Computed values

When cuprite Cu2O is calculated with PBEsol, the unit cell volume is 75.16 Å³ and the number of formula units Z is 2.

When Ba4CuZn (space group P4/mmm) is calculated with vdW-DF-cx, the unit cell volume is 231.5 Å³ and the number of formula units Z is 1.

We ran PBEsol on Co2NCl (space group P-4m2) and found that its unit cell volume (4 atoms) is 48.69 Å³.

We ran r²SCAN on AlIn3P2Sb2 (space group Cm) and found that its unit cell volume (16 atoms) is 457.8 Å³.

When Ga2Ir2Gd (space group I4/mmm) is calculated with MACE-MPA-0 (machine-learned potential), the unit cell volume is 182.4 Å³ and the number of atoms in the cell is 10.

We ran PBEsol on SnTe5 (space group P2/m) and found that its unit cell volume (6 atoms) is 187.0 Å³ and its volume per atom is 31.17 Å³.

When BiMnO3H (space group Cc) is calculated with BEEF-vdW, the unit cell volume is 338.6 Å³, the number of formula units Z is 4 and the volume per atom is 14.11 Å³.

We ran PBE on NiCo2Si6 (space group P-3m1) and found that its unit cell volume is 116.4 Å³ and its number of atoms in the cell is 9.

When Sb2Ga3As5 (space group Imm2) is calculated with HSE06, the unit cell volume is 558.4 Å³ and the number of atoms in the cell is 20.

When GaTaO4 (space group P21212) is calculated with PBEsol, the unit cell volume (Z = 2) is 129.3 Å³.

When Ru2CoAl3 (space group P4/mmm) is calculated with PBEsol, the unit cell volume (6 atoms) is 75.61 Å³ and the volume per atom is 12.60 Å³.

When Au4Pd6LaBa (space group Immm) is calculated with r²SCAN, the unit cell volume (Z = 2) is 479.3 Å³.

When Au2AgSb2Sn (space group P-4m2) is calculated with PBEsol, the unit cell volume is 142.4 Å³ and the number of formula units Z is 1.

We ran rVV10 on Sb3GaSe4Te2 (space group Cm) and found that its unit cell volume (Z = 2) is 592.7 Å³.

When Ru2As3P (space group Pm) is calculated with PBEsol, the unit cell volume is 95.98 Å³ and the number of atoms in the cell is 6.

We ran r²SCAN+rVV10 on Tl2TiTeO6 (space group R3) and found that its unit cell volume (hexagonal axes) is 498.3 Å³, its number of formula units Z is 3 and its volume per atom is 16.61 Å³.

We ran r²SCANh on Bi2CaO4 (space group C2/c) and found that its unit cell volume (112 atoms) is 1972 Å³.

When Ta2PbSiGe4 (space group P-42m) is calculated with PBE, the unit cell volume is 213.9 Å³ and the number of atoms in the cell is 8.

When HgAu2SiSe2Te2 (space group Fmm2) is calculated with LDA, the unit cell volume (32 atoms) is 859.1 Å³.

When Zn4Ni2Cu2SiGe (space group P2/m) is calculated with HSE06, the unit cell volume (10 atoms) is 138.7 Å³.

We ran r²SCAN on Ca3RuO6 (space group R-3) and found that its unit cell volume (hexagonal axes, 60 atoms) is 819.0 Å³.

When Al3GaAs2SbP (space group Pm) is calculated with PBE+D3, the unit cell volume is 192.5 Å³ and the number of atoms in the cell is 8.

We ran PBE+D3(BJ) on VSSe (space group P-6m2) and found that its unit cell volume is 106.7 Å³, its number of atoms in the cell is 6 and its volume per atom is 17.78 Å³.

When MoSe (space group C2/m) is calculated with r²SCAN, the unit cell volume is 488.9 Å³ and the number of atoms in the cell is 24.